* BaFe12O19 in P63mc: DFT-r2SCAN magnetic moment 20.00 μB per formula unit